Computed values

Within HSE06+SOC, the In0.6875Ga0.3125As0.5625Sb0.4375/AlGaSb (Al fraction 0.1875) interface, (001) orientation, at the in-plane lattice constant of In0.6875Ga0.3125As is found to have a CBO (Al0.1875Ga0.8125Sb relative to In0.6875Ga0.3125As0.5625Sb0.4375) of 0.801 eV, a VBO (In0.6875Ga0.3125As0.5625Sb0.4375 relative to Al0.1875Ga0.8125Sb) of -0.176 eV, a calculated bandgap of In0.6875Ga0.3125As0.5625Sb0.4375 of 0.199 eV and a calculated bandgap of Al0.1875Ga0.8125Sb of 0.825 eV.
Within HSE06+SOC, the AlGaP (Al fraction 0.375)/AlAsP (P fraction 0.875) interface, (001) orientation, at the in-plane lattice constant of GaAs0.375P0.625 is found to have a CBO (AlAs0.125P0.875 relative to Al0.375Ga0.625P) of -0.296 eV, a VBO (Al0.375Ga0.625P relative to AlAs0.125P0.875) of 0.330 eV, a calculated bandgap of Al0.375Ga0.625P of 2.089 eV and a calculated bandgap of AlAs0.125P0.875 of 2.123 eV.
the AlP/AlGaP (Al fraction 0.375) interface, (001) orientation, at the in-plane lattice constant of GaP was studied in HSE06+SOC, where its CBO (Al0.375Ga0.625P relative to AlP) equals 0.390 eV, its VBO (AlP relative to Al0.375Ga0.625P) equals -0.379 eV, its calculated bandgap of AlP equals 2.204 eV and its calculated bandgap of Al0.375Ga0.625P equals 2.215 eV.
the InP/InAsP (P fraction 0.5) interface, (001) orientation, at the in-plane lattice constant of InP was studied in HSE06+SOC, where its CBO (InAs0.5P0.5 relative to InP) equals -0.232 eV, its VBO (InP relative to InAs0.5P0.5) equals -0.318 eV, its calculated bandgap of InP equals 1.38 eV and its calculated bandgap of InAs0.5P0.5 equals 0.834 eV.
the In0.8125Ga0.1875As0.0625P0.9375/In0.6875Ga0.3125As0.625P0.375 interface, (001) orientation, at the in-plane lattice constant of InP was studied in HSE06+SOC, where its CBO (In0.6875Ga0.3125As0.625P0.375 relative to In0.8125Ga0.1875As0.0625P0.9375) equals -0.263 eV, its VBO (In0.8125Ga0.1875As0.0625P0.9375 relative to In0.6875Ga0.3125As0.625P0.375) equals -0.218 eV, its calculated bandgap of In0.8125Ga0.1875As0.0625P0.9375 equals 1.32 eV and its calculated bandgap of In0.6875Ga0.3125As0.625P0.375 equals 0.836 eV.
the GaAs/In0.4375Al0.5625As0.875P0.125 interface, (001) orientation, at the in-plane lattice constant of GaAs was studied in HSE06+SOC, where its CBO (In0.4375Al0.5625As0.875P0.125 relative to GaAs) equals 0.240 eV, its VBO (GaAs relative to In0.4375Al0.5625As0.875P0.125) equals 0.223 eV, its calculated bandgap of GaAs equals 1.30 eV and its calculated bandgap of In0.4375Al0.5625As0.875P0.125 equals 1.77 eV.
the CdMgS (Cd fraction 0.4375)/GaAs interface, (110) orientation, at the in-plane lattice constant of Ge was studied in HSE06+SOC (remark: this method failed a lab check: barrier for electrons), where its CBO (GaAs relative to Cd0.4375Mg0.5625S) equals 0.00887 eV.
Within HSE06+SOC, the InP/AlAsSb (Sb fraction 0.625) interface, (001) orientation, at the in-plane lattice constant of InP is found to have a CBO (AlAs0.375Sb0.625 relative to InP) of 0.625 eV, a VBO (InP relative to AlAs0.375Sb0.625) of -0.595 eV, a calculated bandgap of InP of 1.384 eV and a calculated bandgap of AlAs0.375Sb0.625 of 1.414 eV.
Ba0.5Sr0.5HfO3/PbSnO3 on NdScO3(001) was studied in a dielectric-dependent hybrid+SOC (remark: this method failed a lab check: barrier for electrons), where its CBO (PbSnO3 relative to Ba0.5Sr0.5HfO3) equals -1.975 eV.
the SiGe (Ge fraction 0.0625)/Ge interface, (001) orientation, at the in-plane lattice constant of Ge was studied in HSE06+SOC, where its CBO (Ge relative to Si0.9375Ge0.0625) equals 0.726 eV, its VBO (Si0.9375Ge0.0625 relative to Ge) equals -0.478 eV, its calculated bandgap of Si0.9375Ge0.0625 equals 0.468 eV and its calculated bandgap of Ge equals 0.716 eV.
the β-Al1.25In0.25Ga0.5O3/β-AlIn0.25Ga0.75O3 interface, (001) orientation, at the in-plane lattice constant of β-Al0.75Ga1.25O3 was studied in a dielectric-dependent hybrid+SOC, where its CBO (β-AlIn0.25Ga0.75O3 relative to β-Al1.25In0.25Ga0.5O3) equals -0.145 eV, its calculated bandgap of β-Al1.25In0.25Ga0.5O3 equals 6.04 eV and its calculated bandgap of β-AlIn0.25Ga0.75O3 equals 5.82 eV.
the InGaAs (In fraction 0.125)/Al0.0625Ga0.9375As0.625Sb0.375 interface, (001) orientation, at the in-plane lattice constant of Al0.0625Ga0.9375As0.625Sb0.375 was studied in HSE06+SOC, where its CBO (Al0.0625Ga0.9375As0.625Sb0.375 relative to In0.125Ga0.875As) equals 0.298 eV, its VBO (In0.125Ga0.875As relative to Al0.0625Ga0.9375As0.625Sb0.375) equals -0.228 eV, its calculated bandgap of In0.125Ga0.875As equals 0.772 eV and its calculated bandgap of Al0.0625Ga0.9375As0.625Sb0.375 equals 0.842 eV.
In0.3125Ga0.6875As/AlAs0.6875P0.3125 on GaAs0.75Sb0.25(001) was studied in HSE06+SOC, where its CBO (AlAs0.6875P0.3125 relative to In0.3125Ga0.6875As) equals 0.351 eV, its VBO (In0.3125Ga0.6875As relative to AlAs0.6875P0.3125) equals 0.580 eV, its calculated bandgap of In0.3125Ga0.6875As equals 0.808 eV and its calculated bandgap of AlAs0.6875P0.3125 equals 1.740 eV.
Within HSE06+SOC, the MgS/ZnSSe (Se fraction 0.625) interface, (001) orientation, at the in-plane lattice constant of Hg0.5Zn0.5S is found to have a CBO (ZnS0.375Se0.625 relative to MgS) of -0.550 eV, a VBO (MgS relative to ZnS0.375Se0.625) of -1.479 eV, a calculated bandgap of MgS of 4.543 eV and a calculated bandgap of ZnS0.375Se0.625 of 2.514 eV.
Within a dielectric-dependent hybrid+SOC, the YLuO3/PbZr0.75Sn0.25O3 interface, (001) orientation, at the in-plane lattice constant of YLuO3 (remark: this method failed a lab check: barrier for electrons) is found to have a CBO (PbZr0.75Sn0.25O3 relative to YLuO3) of -2.601 eV.
Within HSE06+SOC, the GaAs/InAlP (In fraction 0.1875) interface, (110) orientation, at the in-plane lattice constant of GaAs is found to have a CBO (In0.1875Al0.8125P relative to GaAs) of -0.015 eV, a VBO (GaAs relative to In0.1875Al0.8125P) of 0.855 eV, a calculated bandgap of GaAs of 1.304 eV and a calculated bandgap of In0.1875Al0.8125P of 2.145 eV.
SrSnO3/KNb0.25Sb0.75O3 on SrSnO3(001) was studied in a dielectric-dependent hybrid+SOC (remark: this method failed a lab check: barrier for electrons), where its CBO (KNb0.25Sb0.75O3 relative to SrSnO3) equals -1.382 eV.
Within HSE06+SOC, the GaSb/In0.6875Al0.1875Ga0.125As0.5Sb0.5 interface, (001) orientation, at the in-plane lattice constant of GaSb is found to have a CBO (In0.6875Al0.1875Ga0.125As0.5Sb0.5 relative to GaSb) of -0.369 eV, a VBO (GaSb relative to In0.6875Al0.1875Ga0.125As0.5Sb0.5) of 0.262 eV, a calculated bandgap of GaSb of 0.589 eV and a calculated bandgap of In0.6875Al0.1875Ga0.125As0.5Sb0.5 of 0.482 eV.
Within HSE06+SOC, the InAs/GaSb interface, (110) orientation, at the in-plane lattice constant of GaSb is found to have a CBO (GaSb relative to InAs) of 0.931 eV, a VBO (InAs relative to GaSb) of -0.591 eV, a calculated bandgap of InAs of 0.253 eV and a calculated bandgap of GaSb of 0.593 eV. Measurements on the interface of GaSb with InAs find a conduction band offset of 0.92 eV (in size) and a valence band offset of 0.51 eV (GaSb's edge is the higher, broken-gap lineup; from measured gap break plus InAs gap).
the AlGaSb (Al fraction 0.8125)/AlSb interface, (001) orientation, at the in-plane lattice constant of GaSb was studied in HSE06+SOC, where its CBO (AlSb relative to Al0.8125Ga0.1875Sb) equals -0.002 eV, its VBO (Al0.8125Ga0.1875Sb relative to AlSb) equals 0.087 eV, its calculated bandgap of Al0.8125Ga0.1875Sb equals 1.371 eV and its calculated bandgap of AlSb equals 1.456 eV.
Al0.4375Ga0.5625As0.5625P0.4375/In0.25Al0.75As0.375P0.625 on GaAs(001) was studied in HSE06+SOC, where its CBO (In0.25Al0.75As0.375P0.625 relative to Al0.4375Ga0.5625As0.5625P0.4375) equals -0.149 eV, its VBO (Al0.4375Ga0.5625As0.5625P0.4375 relative to In0.25Al0.75As0.375P0.625) equals 0.269 eV, its calculated bandgap of Al0.4375Ga0.5625As0.5625P0.4375 equals 1.86 eV and its calculated bandgap of In0.25Al0.75As0.375P0.625 equals 1.98 eV.
the SiGe (Ge fraction 0.8125)/SiGe (Ge fraction 0.6875) interface, (001) orientation, at the in-plane lattice constant of Ge was studied in HSE06+SOC, where its CBO (Si0.3125Ge0.6875 relative to Si0.1875Ge0.8125) equals -0.142 eV, its VBO (Si0.1875Ge0.8125 relative to Si0.3125Ge0.6875) equals 0.0714 eV, its calculated bandgap of Si0.1875Ge0.8125 equals 0.824 eV and its calculated bandgap of Si0.3125Ge0.6875 equals 0.753 eV.
Within HSE06+SOC, the GaAs/Al0.6875Ga0.3125As0.6875Sb0.3125 interface, (001) orientation, at the in-plane lattice constant of GaAs is found to have a CBO (Al0.6875Ga0.3125As0.6875Sb0.3125 relative to GaAs) of 0.160 eV, a VBO (GaAs relative to Al0.6875Ga0.3125As0.6875Sb0.3125) of -0.112 eV, a calculated bandgap of GaAs of 1.30 eV and a calculated bandgap of Al0.6875Ga0.3125As0.6875Sb0.3125 of 1.35 eV.
the GaAsP (P fraction 0.625)/GaP interface, (001) orientation, at the in-plane lattice constant of GaAs0.25P0.75 was studied in HSE06+SOC, where its CBO (GaP relative to GaAs0.375P0.625) equals -0.145 eV, its VBO (GaAs0.375P0.625 relative to GaP) equals 0.216 eV, its calculated bandgap of GaAs0.375P0.625 equals 2.004 eV and its calculated bandgap of GaP equals 2.075 eV.
Al0.375Ga0.625As0.4375P0.5625/GaAs0.5625P0.4375 on GaAs0.5625P0.4375(001) was studied in HSE06+SOC, where its CBO (GaAs0.5625P0.4375 relative to Al0.375Ga0.625As0.4375P0.5625) equals 0.187 eV, its VBO (Al0.375Ga0.625As0.4375P0.5625 relative to GaAs0.5625P0.4375) equals -0.271 eV, its calculated bandgap of Al0.375Ga0.625As0.4375P0.5625 equals 2.008 eV and its calculated bandgap of GaAs0.5625P0.4375 equals 1.924 eV.
Within HSE06+SOC, the InGaAs (In fraction 0.3125)/InGaAs (In fraction 0.125) interface, (001) orientation, at the in-plane lattice constant of GaAs is found to have a CBO (In0.125Ga0.875As relative to In0.3125Ga0.6875As) of 0.140 eV, a VBO (In0.3125Ga0.6875As relative to In0.125Ga0.875As) of 0.0709 eV, a calculated bandgap of In0.3125Ga0.6875As of 0.878 eV and a calculated bandgap of In0.125Ga0.875As of 1.09 eV.
the Si0.25Ge0.6875Sn0.0625/Si interface, (001) orientation, at the in-plane lattice constant of Si was studied in HSE06+SOC, where its CBO (Si relative to Si0.25Ge0.6875Sn0.0625) equals -0.223 eV, its VBO (Si0.25Ge0.6875Sn0.0625 relative to Si) equals 0.955 eV, its calculated bandgap of Si0.25Ge0.6875Sn0.0625 equals 0.390 eV and its calculated bandgap of Si equals 1.12 eV.
InAs0.25P0.75/In0.3125Al0.6875As on InP(001) was studied in HSE06+SOC, where its CBO (In0.3125Al0.6875As relative to InAs0.25P0.75) equals 0.604 eV, its VBO (InAs0.25P0.75 relative to In0.3125Al0.6875As) equals 0.0112 eV, its calculated bandgap of InAs0.25P0.75 equals 1.09 eV and its calculated bandgap of In0.3125Al0.6875As equals 1.71 eV.
Within HSE06+SOC, the Al0.875Ga0.125As0.8125P0.1875/AlGaAs (Al fraction 0.875) interface, (001) orientation, at the in-plane lattice constant of GaAs is found to have a CBO (Al0.875Ga0.125As relative to Al0.875Ga0.125As0.8125P0.1875) of 0.088 eV, a VBO (Al0.875Ga0.125As0.8125P0.1875 relative to Al0.875Ga0.125As) of -0.072 eV, a calculated bandgap of Al0.875Ga0.125As0.8125P0.1875 of 1.949 eV and a calculated bandgap of Al0.875Ga0.125As of 1.965 eV.
the InAlSb (In fraction 0.5)/In0.9375Ga0.0625As0.375Sb0.625 interface, (001) orientation, at the in-plane lattice constant of In0.625Ga0.375Sb was studied in HSE06+SOC (remark: a layer has next to no gap), where its CBO (In0.9375Ga0.0625As0.375Sb0.625 relative to In0.5Al0.5Sb) equals -0.931 eV, its VBO (In0.5Al0.5Sb relative to In0.9375Ga0.0625As0.375Sb0.625) equals -0.080 eV, its calculated bandgap of In0.5Al0.5Sb equals 0.961 eV and its calculated bandgap of In0.9375Ga0.0625As0.375Sb0.625 equals -0.050 eV.
Within HSE06+SOC, In0.125Al0.5625Ga0.3125Sb/Al0.125Ga0.875Sb on GaSb(001) is found to have a CBO (Al0.125Ga0.875Sb relative to In0.125Al0.5625Ga0.3125Sb) of -0.339 eV, a VBO (In0.125Al0.5625Ga0.3125Sb relative to Al0.125Ga0.875Sb) of -0.140 eV, a calculated bandgap of In0.125Al0.5625Ga0.3125Sb of 1.195 eV and a calculated bandgap of Al0.125Ga0.875Sb of 0.716 eV.
In0.0625Al0.3125Ga0.625Sb/GaSb on InAs(001) was studied in HSE06+SOC, where its CBO (GaSb relative to In0.0625Al0.3125Ga0.625Sb) equals -0.237 eV, its VBO (In0.0625Al0.3125Ga0.625Sb relative to GaSb) equals -0.114 eV, its calculated bandgap of In0.0625Al0.3125Ga0.625Sb equals 0.961 eV and its calculated bandgap of GaSb equals 0.610 eV.